First-principles data

When BeSiO3 (space group Ibam) is calculated with HSE06, the theoretical band gap is 7.55 eV.

When the monolayer ZrS3/Co (0001) interface is calculated with r2SCAN+rVV10 (remark: the sheet didn't stay whole), the unrelaxed work of separation is 2.383 J/m², the spacing is 1.937 Å, the work function of the contact is 5.171 eV and the change of vacuum level on adding the sheet is -0.345 eV.